Calculated properties

SeO2 [P2_12_12_1] by a learned potential, harmonic, at constant volume, without any electrons' part, on a structure that the potential relaxed and DFT didn't → harmonic heat capacity at 298 K by a learned potential 55.8 J/(mol K) [experimental value: SeO2 (P42/mbc): heat capacity = 13.937 cal/(mol K) (298 K)]
La4AsO2 [Cmcm] by PET-OMat, harmonic, at constant volume, on a structure that the potential relaxed and DFT didn't → harmonic heat capacity at 298 K by a learned potential 165.9 J/(mol K)
VAlO3 [R-3] by a learned potential, harmonic, at constant volume, without any electrons' part, on a structure that the potential relaxed and DFT didn't → harmonic heat capacity at 298 K by a learned potential 86.5 J/(mol K)
BiLiSe2 [Fd-3m], element: Li by a learned potential, harmonic, at constant volume, without any electrons' part, on a structure that the potential relaxed and DFT didn't → harmonic heat capacity at 298 K by a learned potential 96.4 J/(mol K)
CaBa3GeN4 [P2_12_12_1] by PET-MAD, harmonic, at constant volume, on a structure that the potential relaxed and DFT didn't → harmonic heat capacity at 298 K by a learned potential 189.9 J/(mol K)
PbCsBr2Cl [Cmcm], element: Cl by a learned potential, harmonic, at constant volume, without any electrons' part, on a structure that the potential relaxed and DFT didn't → harmonic heat capacity at 298 K by a learned potential 123.0 J/(mol K)
Zr2GeN4 [Pmma] by PET-MAD, harmonic, at constant volume, on a structure that the potential relaxed and DFT didn't → harmonic heat capacity at 298 K by a learned potential 126.7 J/(mol K)
MgPdV2O6 [C2/m] by PET-MAD, harmonic, at constant volume, on a structure that the potential relaxed and DFT didn't → harmonic heat capacity at 298 K by a learned potential 187 J/(mol K)
HfNi2BaO6 [C2/m] by PET-OMat, harmonic, at constant volume, on a structure that the potential relaxed and DFT didn't → harmonic heat capacity at 298 K by a learned potential 206 J/(mol K)
MnMoSb2 [P2_1/m] by PET-OMat, harmonic, at constant volume, on a structure that the potential relaxed and DFT didn't → harmonic heat capacity at 298 K by a learned potential 95.2 J/(mol K)
TiO2 [I4_1/amd] by a learned potential, harmonic, at constant volume, without any electrons' part, on a structure that the potential relaxed and DFT didn't → harmonic heat capacity at 298 K by a learned potential 54.6 J/(mol K) [experimental value: TiO2 (rutile, P42/mnm): heat capacity = 55.1 J/(mol K) (298 K)]
MgO [Fm-3m], element: Mg by a learned potential, harmonic, at constant volume, without any electrons' part, on a structure that the potential relaxed and DFT didn't → harmonic heat capacity at 298 K by a learned potential 36.0 J/(mol K) [experimental value: heat capacity = 37.11 J/(mol K) (298 K)]
WCuSi [C2/m] by PET-MAD, harmonic, at constant volume, on a structure that the potential relaxed and DFT didn't → harmonic heat capacity at 298 K by a learned potential 67.8 J/(mol K)
Ba3WInP4 [C2/c] by PET-MAD, harmonic, at constant volume, on a structure that the potential relaxed and DFT didn't → harmonic heat capacity at 298 K by a learned potential 209.7 J/(mol K)
SrO2 [I4/mmm] by PET-MAD, harmonic, at constant volume, on a structure that the potential relaxed and DFT didn't → harmonic heat capacity at 298 K by a learned potential 63.9 J/(mol K) [experimental value: heat capacity = 16.5 cal/(mol K) (298.15 K)]
TiEuPrO4 [Cc] by PET-OMat, harmonic, at constant volume, on a structure that the potential relaxed and DFT didn't → harmonic heat capacity at 298 K by a learned potential 148.4 J/(mol K)
InZr2SiN5 [C2/c] by PET-MAD, harmonic, at constant volume, on a structure that the potential relaxed and DFT didn't → harmonic heat capacity at 298 K by a learned potential 159.3 J/(mol K)
ZrGe2N4 [Pm] by PET-MAD, harmonic, at constant volume, on a structure that the potential relaxed and DFT didn't → harmonic heat capacity at 298 K by a learned potential 121.1 J/(mol K)
ScSbSe2 [P2_1/m] by PET-MAD, harmonic, at constant volume, on a structure that the potential relaxed and DFT didn't → harmonic heat capacity at 298 K by a learned potential 95.2 J/(mol K)
Zn5SeS4 [I-4] by a learned potential, harmonic, at constant volume, without any electrons' part, on a structure that the potential relaxed and DFT didn't → harmonic heat capacity at 298 K by a learned potential 226 J/(mol K)
delafossite CuLaO2 by a learned potential, harmonic, at constant volume, on a structure that the potential relaxed and DFT didn't → harmonic heat capacity at 298 K by a learned potential 83.2 J/(mol K)
Ta2Ca2O7 [C2/m] by a learned potential, harmonic, at constant volume, without any electrons' part, on a structure that the potential relaxed and DFT didn't → harmonic heat capacity at 298 K by a learned potential 209 J/(mol K)
Au3RuP3 [P-1] by PET-MAD, harmonic, at constant volume, on a structure that the potential relaxed and DFT didn't → harmonic heat capacity at 298 K by a learned potential 158.9 J/(mol K)